{"formula": "YScSi2O7", "sg": "C2", "xc": "r²SCAN+U, at the ground state's structure", "predicted Ce³⁺ 5d level position below the host CBM [eV]": 0.57}
{"formula": "Ba2LaAlO5", "sg": "Pbcm", "xc": "r²SCAN+U, at the ground state's structure", "predicted Ce³⁺ 5d level position below the host CBM [eV]": 0.57}
{"formula": "La2ZrO5", "sg": "Pnma", "xc": "PBEsol, at the ground state's structure", "predicted Ce³⁺ 5d level position below the host CBM [eV]": 0.47}
{"formula": "Rb2GdYO4", "sg": "P2/m", "xc": "r²SCAN+U, at the ground state's structure", "predicted Ce³⁺ 5d level position below the host CBM [eV]": 0.06}